Simulation summary

r2SCAN meta-GGA gives the point defect O_i in Hf5Al3N (space group P63/mcm, no. 193) an interstitial oxygen binding energy of 3.92 eV, an excess volume of the cell with one added O atom over the pristine cell of 2.6 Å3 and a change in total magnetization of the cell upon insertion of one O atom of 0.00 μ_B.